We ran r²SCAN+SOC on aluminum (P6/mmm) and found that its conventional cell volume (3 atoms) is 49.41 Å³.

We ran DFT-PBEsol on tungsten molybdenum sulfide (WMoS6) (P4mm) and found that its conventional cell volume is 231.2 Å³ and its number of formula units Z is 1.

When ordered Hf0.25Zr0.75Si (Pmmm) is calculated with DFT-r2SCAN, the conventional cell volume is 144.8 Å³ and the number of atoms in the cell is 8.

When lutetium protactinium oxide (LuPaO4) (I4_1/amd) is calculated with DFT-r2SCAN, the conventional cell volume (Z = 4) is 301.0 Å³ and the volume per atom is 12.54 Å³.